Calculated properties

With GFN1-xTB (tight binding), we obtain for zinc-blende BP a volume of the conventional unit cell of 95.75 Å³, a number of atoms in the cell of 8 and a volume per atom of 11.97 Å³.
With GGA-PBE, we obtain for Ta2NbC3 (Immm) a unit cell volume (12 atoms) of 135.6 Å³.
With r²SCAN, we obtain for RhRu5 intermetallic (Cmmm, No. 65) a volume of the unit cell of 162.8 Å³, a number of formula units Z of 2 and a volume per atom of 13.57 Å³.
Calculations on Si5C3Ge2 (I-4m2, No. 119) with r2SCAN-L yield a unit-cell volume of 279.5 Å³, a number of atoms in the cell of 20 and a volume per atom of 13.98 Å³.
With r²SCAN, we obtain for ZrW intermetallic (R-3m, No. 166) a cell volume V (hexagonal axes) of 1160 Å³ and a number of atoms in the cell of 60.
Calculations on CdI2-type PtO2 with LDA+U (remark: doubtful: it relaxed to a cell whose proportions differ from the given one's by over 8%) yield a volume of the conventional unit cell (Z = 1) of 32.26 Å³.
With r2SCAN+D3(BJ), we obtain for Mo2S3Se (Pm) a unit cell volume (6 atoms) of 111.2 Å³ and a volume per atom of 18.53 Å³.
Calculations on Au2CuSbSe4 (I-42m) with HSE yield a cell volume (Z = 2) of 409.9 Å³.
With r²SCAN, we obtain for CaZnTa2N2O4 (I-42m, No. 121) a unit-cell volume (Z = 2) of 234.3 Å³ and a volume per atom of 11.72 Å³.
Calculations on GeScGaTe4 (I-4m2, No. 119) with GGA-PBE yield a cell volume (Z = 2) of 407.9 Å³ and a volume per atom of 29.14 Å³.
With r2SCAN+D4, we obtain for AgTe5 (silver telluride) (Cmcm, No. 63) a unit-cell volume (Z = 4) of 707.3 Å³.
With BLYP, we obtain for Na2In3Br5 (sodium indium bromide) (C2/m, No. 12) a unit cell volume of 710.6 Å³ and a number of atoms in the cell of 20.
With r²SCAN, we obtain for Cr3Al2B2 (chromium aluminum boride) (Cmmm, No. 65) a unit cell volume of 151.3 Å³ and a number of formula units Z of 2.
Calculations on ZrSi4C5 (P3m1, No. 156) with SevenNet-0 (machine-learned potential) yield a cell volume V of 115.7 Å³ and a number of formula units Z of 1.
Calculations on Mg3Pt12Bi (P4/mmm) with r²SCAN yield a volume of the conventional unit cell (16 atoms) of 252.0 Å³.
Calculations on Cs3NbO4 (I-42m) with SevenNet-l3i5 (machine-learned potential) yield a volume of the unit cell (Z = 2) of 452.2 Å³.
Calculations on V2Cr4C3N3 (P3m1, No. 156) with r2SCAN+rVV10 yield a cell volume (Z = 1) of 98.95 Å³.
Calculations on BaCa2As2 (barium calcium arsenide) (Cmc21, No. 36) with SevenNet-l3i5 (machine-learned potential) yield a volume of the unit cell of 634.4 Å³ and a number of atoms in the cell of 20.
With r²SCAN, we obtain for La2Co3Ir intermetallic (R-3m, No. 166) a unit cell volume (hexagonal axes, Z = 3) of 298.0 Å³ and a volume per atom of 16.56 Å³.
With PET-OMat-S (machine-learned potential), we obtain for PbSnTe2 (lead tin telluride) (P4/mmm, No. 123) a unit cell volume of 137.1 Å³, a number of formula units Z of 1 and a volume per atom of 34.29 Å³.
With HSE, we obtain for Ga4HfO8 (gallium hafnium oxide) (C2/m, No. 12) a unit-cell volume (26 atoms) of 305.2 Å³.
Calculations on TiPtCoAl intermetallic (F-43m, No. 216) with GGA-PBEsol (remark: not the ground state) yield a cell volume V of 218.2 Å³ and a number of atoms in the cell of 16.
With GGA-PBEsol, we obtain for MgNb2C (magnesium niobium carbide) (R-3m, No. 166) a volume of the conventional unit cell (hexagonal axes, 12 atoms) of 188.7 Å³.
Calculations on Mg2Hg2ZnS5 (Cm) with r²SCAN yield a conventional cell volume of 464.4 Å³ and a number of atoms in the cell of 20.
Calculations on La2RhI2 (lanthanum rhodium iodide) (P-3m1, No. 164) with vdW-DF-cx yield a unit cell volume of 168.5 Å³, a number of formula units Z of 1 and a volume per atom of 33.70 Å³.
With HSE, we obtain for Pb2LaSbO6 (R3, No. 146) a unit cell volume (hexagonal axes) of 477.0 Å³ and a number of formula units Z of 3.
Calculations on MnIn4 intermetallic (Im-3m, No. 229) with r²SCAN yield a conventional cell volume (Z = 2) of 242.4 Å³ and a volume per atom of 24.24 Å³.
With GGA-PBEsol, we obtain for Pt4Pd4Bi intermetallic (I4/mmm, No. 139) a cell volume of 281.9 Å³ and a number of formula units Z of 2.
With GGA-PBEsol, we obtain for La3AuAg3 intermetallic (Imm2, No. 44) a volume of the unit cell (Z = 2) of 357.8 Å³.
Calculations on KCd2InSn intermetallic (P4/nmm, No. 129) with r²SCAN yield a volume of the conventional unit cell (10 atoms) of 289.5 Å³.
With GGA-PBEsol, we obtain for CuNi4In intermetallic (P-6m2, No. 187) a cell volume V of 73.05 Å³ and a number of formula units Z of 1.
With r2SCAN+rVV10, we obtain for ZrTaCN (R3m, No. 160) a unit cell volume (hexagonal axes) of 139.6 Å³ and a number of formula units Z of 3.